| formula | space group | system | method | unscreened free-carrier plasma energy (r2SCAN meta-GGA, any SOC correction included) [eV] |
|---|---|---|---|---|
| ScHfMo4 intermetallic | F-43m, no. 216 | spin-orbit: if heavy | the bands' velocities (r2SCAN, with PBEsol's spin-orbit correction) | 5.04 |
| RbZn2Sb2 (rubidium zinc antimonide) | P-3m1, no. 164 | - | the bands' velocities (r2SCAN, with PBEsol's spin-orbit correction) | 3.03 |